{"formula": "hexagonal FeGa₂Al₆", "sg": "P-62m", "xc": "PBEsol", "conventional cell volume [Å³]": 138.6, "number of atoms in the cell": 9}
{"formula": "Cs2NaUOF5", "sg": "I4mm", "xc": "r²SCAN+U", "volume of the conventional unit cell [Å³]": 386.4, "number of atoms in the cell": 20}
{"formula": "IrTl2BiO8", "sg": "Cmmm", "xc": "MACE-MPA-0 (machine-learned potential)", "volume of the conventional unit cell (24 atoms) [Å³]": 345.5, "volume per atom [Å³]": 14.40}
{"formula": "cubic tricopper nitride", "sg": "Pm-3m", "xc": "GAM", "cell volume [Å³]": 60.51, "number of atoms in the cell": 4}
{"formula": "tetragonal CaSn₃Se₂S₂", "sg": "P4/mmm", "xc": "PET-OMAD-S (machine-learned potential)", "unit-cell volume (8 atoms) [Å³]": 198.5, "volume per atom [Å³]": 24.81}
{"formula": "vacancy-ordered double perovskite caesium zirconium chloride", "xc": "r²SCAN", "unit-cell volume [Å³]": 1160, "number of atoms in the cell": 36, "volume per atom [Å³]": 32.24}
{"formula": "orthorhombic Pr₇In₃O₂", "sg": "Cmmm", "xc": "r²SCAN", "unit cell volume (Z = 2) [Å³]": 628.6}
{"formula": "monoclinic YInW₂N₆", "sg": "P2₁/c", "xc": "r²SCAN", "cell volume (40 atoms) [Å³]": 581.2}